DFT results

r2SCAN+rVV10 run on Li3YBi2 in Pmn21 finished: unit cell volume (Z = 2) = 282.4 Å³
DFT-r2SCAN run on NaTaTeS in R3m, #160 finished: volume of the unit cell (hexagonal axes, 12 atoms) = 253.3 Å³, volume per atom = 21.11 Å³
DFT-r2SCAN run on NaTaWN4 in Pnma, #62 finished: unit cell volume (Z = 4) = 360.1 Å³
r2SCAN+rVV10 run on MgNiP2S6 in C2/m, #12 finished: unit cell volume (40 atoms) = 783.2 Å³
r2SCAN+rVV10 run on MgH6C2O6S2 in P-3, #147 finished: unit cell volume = 205.0 Å³, number of formula units Z = 1
DFT-r2SCAN run on Cu5Te2Br in P212121, #19 finished: unit-cell volume = 1233 Å³, number of formula units Z = 8
DFT-PBEsol run on Zr3Mo3GeC5 in R3m, #160 finished: unit-cell volume (hexagonal axes) = 439.6 Å³, number of formula units Z = 3
DFT-r2SCAN run on Ir3Pt5P3 in Pmmm, #47 finished: unit cell volume = 326.9 Å³, number of atoms in the cell = 22, volume per atom = 14.86 Å³
BLYP run on Ru4HfZrSi4 in P4/mmm, #123 finished: volume of the unit cell (10 atoms) = 164.5 Å³
AM05 run on K2ZrPoO6 in Fm-3m finished: unit cell volume (40 atoms) = 573.5 Å³
DFT-HSE06 run on CsBaLa3Sb2TeSeS in R3m, #160 finished: conventional cell volume (hexagonal axes, 30 atoms) = 1103 Å³, volume per atom = 36.77 Å³
DFT-r2SCAN run on KTl2CeOF5 in I4mm, #107 finished: unit cell volume = 419.0 Å³, number of atoms in the cell = 20